Calculated properties

r²SCAN+rVV10 gives I6PbTh (space group P-31c) (T/K = 300) a κph ∥ a of 0.32 W/(m K), a b-axis lattice thermal conductivity of 0.32 W/(m K) and a c-axis phonon thermal conductivity kph of 0.43 W/(m K).

r²SCAN predicts that F12OTl2Zr3 (space group R-3m) (T/K = 300) has a κph ∥ a of 1.0 W/(m K), a b-axis lattice thermal conductivity of 1.0 W/(m K) and a c-axis phonon thermal conductivity kph of 0.51 W/(m K).

r²SCAN+rVV10 predicts that AlIn3Sb4 (space group I-42m) (T/K = 600) has a κ_lat of 4.7 W/(m K), a κ_lat without phonon-isotope scattering of 4.8 W/(m K), a lattice contribution to the thermal conductivity with 100 nm grains of 2.2 W/(m K), a lattice contribution to the thermal diffusivity of 3.9 mm²/s, a CV of 1.23 MJ/(m³ K) and a heat-capacity-weighted phonon–phonon linewidth in per cent of frequency of 2.1.

r²SCAN+rVV10 gives HfTe3 (space group P21/m) (at 600 K) (remark: metallic, and in good metals electrons carry most of the heat; by r2SCAN, their part is 6.1 W/(m K) at 300 K; the lattice part leaves out scattering by electrons, so may be too high) a κph ∥ a of 1.9 W/(m K), a b-axis lattice thermal conductivity of 3.1 W/(m K) and a c-axis phonon thermal conductivity kph of 0.44 W/(m K).

r²SCAN predicts that Y2Ti4O11 (space group C2/c) (at 600 K) has a κ_lat of 1.8 W/(m K), a κ_lat without phonon-isotope scattering of 1.8 W/(m K), a lattice contribution to the thermal conductivity with 100 nm grains of 1.7 W/(m K), a lattice contribution to the thermal diffusivity of 0.55 mm²/s, a CV of 3.27 MJ/(m³ K) and a heat-capacity-weighted phonon–phonon linewidth in per cent of frequency of 7.1.

r²SCAN+U gives NiO4ScZn (space group C2/c) (T/K = 300) a κ_lat of 15 W/(m K), a κ_lat without phonon-isotope scattering of 16 W/(m K), a lattice contribution to the thermal conductivity with 100 nm grains of 7.5 W/(m K), a lattice contribution to the thermal diffusivity of 5.3 mm²/s, a CV of 2.92 MJ/(m³ K) and a heat-capacity-weighted phonon–phonon linewidth in per cent of frequency of 1.5.

r²SCAN predicts that HfInMnS3 (space group Cmcm) (T/K = 300) (remark: metallic, and in good metals electrons carry most of the heat; the lattice part leaves out scattering by electrons, so may be too high) has a κ_lat of 0.81 W/(m K), a κ_lat without phonon-isotope scattering of 0.82 W/(m K), a lattice contribution to the thermal conductivity with 100 nm grains of 0.71 W/(m K), a lattice contribution to the thermal diffusivity of 0.44 mm²/s, a CV of 1.84 MJ/(m³ K) and a heat-capacity-weighted phonon–phonon linewidth in per cent of frequency of 7.3.

r²SCAN predicts that Al2CO (space group Pna21) (T/K = 300) has a κph ∥ a of 27 W/(m K), a b-axis lattice thermal conductivity of 34 W/(m K) and a c-axis phonon thermal conductivity kph of 35 W/(m K).

r²SCAN gives Au2S4Sr (space group I41/a) (T/K = 600) a κph ∥ a of 3.6 W/(m K), a b-axis lattice thermal conductivity of 3.6 W/(m K) and a c-axis phonon thermal conductivity kph of 4.5 W/(m K).

r²SCAN predicts that BaIn2O4 (space group Pnma) (T/K = 300) has a κph ∥ a of 5.2 W/(m K), a b-axis lattice thermal conductivity of 9.3 W/(m K) and a c-axis phonon thermal conductivity kph of 4.1 W/(m K).

r²SCAN gives FSiSr (space group R-3m) (T/K = 600) a κph ∥ a of 4.5 W/(m K), a b-axis lattice thermal conductivity of 4.5 W/(m K) and a c-axis phonon thermal conductivity kph of 2.6 W/(m K).

r²SCAN gives CaPdVO5 (space group P-1) (at 300 K) a κ_lat of 3.3 W/(m K), a κ_lat without phonon-isotope scattering of 3.4 W/(m K), a lattice contribution to the thermal conductivity with 100 nm grains of 2.7 W/(m K), a lattice contribution to the thermal diffusivity of 1.3 mm²/s, a CV of 2.48 MJ/(m³ K) and a heat-capacity-weighted phonon–phonon linewidth in per cent of frequency of 2.8.

r²SCAN predicts that Ga2GeO4 (space group Ama2) (T/K = 600) has a κph ∥ a of 1.7 W/(m K), a b-axis lattice thermal conductivity of 1.7 W/(m K) and a c-axis phonon thermal conductivity kph of 2.8 W/(m K).

r²SCAN predicts that F4Zr (space group P42/m) (T/K = 300) has a κ_lat of 4.6 W/(m K), a κ_lat without phonon-isotope scattering of 4.6 W/(m K), a lattice contribution to the thermal conductivity with 100 nm grains of 3.7 W/(m K), a lattice contribution to the thermal diffusivity of 1.6 mm²/s, a CV of 2.82 MJ/(m³ K) and a heat-capacity-weighted phonon–phonon linewidth in per cent of frequency of 2.6.

r²SCAN+rVV10 predicts that AlCuIn4Se8 (space group P-42m) (T/K = 600) has a κ_lat of 1.4 W/(m K), a κ_lat without phonon-isotope scattering of 1.4 W/(m K), a lattice contribution to the thermal conductivity with 100 nm grains of 0.99 W/(m K), a lattice contribution to the thermal diffusivity of 0.89 mm²/s, a CV of 1.52 MJ/(m³ K) and a heat-capacity-weighted phonon–phonon linewidth in per cent of frequency of 4.0.

r²SCAN predicts that O4SbV (space group P21/c) (T/K = 600) has a κph ∥ a of 12 W/(m K), a b-axis lattice thermal conductivity of 11 W/(m K) and a c-axis phonon thermal conductivity kph of 14 W/(m K).

r²SCAN gives O10Sc2Se3 (space group P21/c) (T/K = 300) a b-axis lattice thermal conductivity of 1.1 W/(m K) and a c-axis phonon thermal conductivity kph of 0.77 W/(m K).

r²SCAN predicts that SrMgB2O5 (space group P21/c) (at 600 K) has a κ_lat of 1.5 W/(m K), a κ_lat without phonon-isotope scattering of 1.6 W/(m K), a lattice contribution to the thermal conductivity with 100 nm grains of 1.4 W/(m K), a lattice contribution to the thermal diffusivity of 0.50 mm²/s, a CV of 3.09 MJ/(m³ K) and a heat-capacity-weighted phonon–phonon linewidth in per cent of frequency of 5.5.

r²SCAN gives Ge3Nb5 (space group I4/mcm) (T/K = 600) (remark: metallic, and in good metals electrons carry most of the heat; by r2SCAN, their part is 21 W/(m K) at 300 K; the lattice part leaves out scattering by electrons, so may be too high) a κ_lat of 4.6 W/(m K), a κ_lat without phonon-isotope scattering of 4.7 W/(m K), a lattice contribution to the thermal conductivity with 100 nm grains of 3.8 W/(m K), a lattice contribution to the thermal diffusivity of 1.9 mm²/s, a CV of 2.44 MJ/(m³ K) and a heat-capacity-weighted phonon–phonon linewidth in per cent of frequency of 1.0.

r²SCAN predicts that Al6B4Cu2O17 (space group Cm) (T/K = 300) has a κph ∥ a of 2.7 W/(m K), a b-axis lattice thermal conductivity of 3.4 W/(m K) and a c-axis phonon thermal conductivity kph of 2.6 W/(m K).

r²SCAN+rVV10 predicts that CdCsTe3Tm (space group Cmcm) (T/K = 300) has a κph ∥ a of 1.6 W/(m K), a b-axis lattice thermal conductivity of 0.47 W/(m K) and a c-axis phonon thermal conductivity kph of 1.2 W/(m K).

r²SCAN gives B2CaIrO6 (space group R-3) (T/K = 600) a κ_lat of 5.7 W/(m K), a κ_lat without phonon-isotope scattering of 5.8 W/(m K), a lattice contribution to the thermal conductivity with 100 nm grains of 4.4 W/(m K), a lattice contribution to the thermal diffusivity of 1.7 mm²/s, a CV of 3.32 MJ/(m³ K) and a heat-capacity-weighted phonon–phonon linewidth in per cent of frequency of 2.6.

r²SCAN+rVV10 gives ClH2O2Yb (space group Pnma) (T/K = 300) a κ_lat of 4.8 W/(m K), a κ_lat without phonon-isotope scattering of 4.9 W/(m K), a lattice contribution to the thermal conductivity with 100 nm grains of 3.5 W/(m K), a lattice contribution to the thermal diffusivity of 2.0 mm²/s and a CV of 2.43 MJ/(m³ K).

r²SCAN predicts that Cu6GeMoS8 (space group P63mc) (at 600 K) has a κph ∥ a of 3.0 W/(m K), a b-axis lattice thermal conductivity of 3.0 W/(m K) and a c-axis phonon thermal conductivity kph of 2.6 W/(m K).

r²SCAN predicts that RbTmO2 (space group R-3m) (at 600 K) has a κph ∥ a of 4.9 W/(m K), a b-axis lattice thermal conductivity of 4.9 W/(m K) and a c-axis phonon thermal conductivity kph of 2.4 W/(m K).

r²SCAN predicts that chalcopyrite As2GeZn (T/K = 600) has a κph ∥ a of 8.8 W/(m K), a b-axis lattice thermal conductivity of 8.8 W/(m K) and a c-axis phonon thermal conductivity kph of 9.2 W/(m K).

r²SCAN+U gives Mg2NiO8Ta2 (space group C2/c) (T/K = 600) a κ_lat of 3.0 W/(m K), a κ_lat without phonon-isotope scattering of 3.0 W/(m K), a lattice contribution to the thermal conductivity with 100 nm grains of 2.5 W/(m K), a lattice contribution to the thermal diffusivity of 0.87 mm²/s, a CV of 3.47 MJ/(m³ K) and a heat-capacity-weighted phonon–phonon linewidth in per cent of frequency of 3.7.

r²SCAN gives Ba2IrO5 (space group Pnma) (T/K = 300) a κph ∥ a of 1.3 W/(m K), a b-axis lattice thermal conductivity of 2.4 W/(m K) and a c-axis phonon thermal conductivity kph of 1.1 W/(m K).

r²SCAN gives AgO6RuTe (space group P-31c) (T/K = 600) a κ_lat of 2.8 W/(m K), a κ_lat without phonon-isotope scattering of 2.9 W/(m K), a lattice contribution to the thermal conductivity with 100 nm grains of 2.5 W/(m K), a lattice contribution to the thermal diffusivity of 0.96 mm²/s, a CV of 2.95 MJ/(m³ K) and a heat-capacity-weighted phonon–phonon linewidth in per cent of frequency of 3.4.

r²SCAN predicts that GaLa3O6 (space group Cmc21) (T/K = 600) has a κph ∥ a of 1.7 W/(m K), a b-axis lattice thermal conductivity of 1.5 W/(m K) and a c-axis phonon thermal conductivity kph of 2.3 W/(m K).

r²SCAN gives Cu2MgSiSe2S2 (space group C2) (at 600 K) a κph ∥ a of 2.1 W/(m K), a b-axis lattice thermal conductivity of 2.1 W/(m K) and a c-axis phonon thermal conductivity kph of 2.2 W/(m K).

r²SCAN+rVV10 predicts that MgBeTe2 (space group I-42d) (at 600 K) has a κ_lat of 6.7 W/(m K), a κ_lat without phonon-isotope scattering of 7.0 W/(m K), a lattice contribution to the thermal conductivity with 100 nm grains of 4.1 W/(m K), a lattice contribution to the thermal diffusivity of 4.6 mm²/s, a CV of 1.46 MJ/(m³ K) and a heat-capacity-weighted phonon–phonon linewidth in per cent of frequency of 1.5.